DFT results

Q: What does r²SCAN give for Tl2SiCl6 (Fm-3m, #225)?
A: The net magnetic moment is 0.00 μB/formula unit.

Task: estimate the PBEsol result for RbUAuTe3 (Cmcm, #63) (remark: other calculations of this phase find no net moment).
Answer: magnetic moment per formula unit 2.00 μB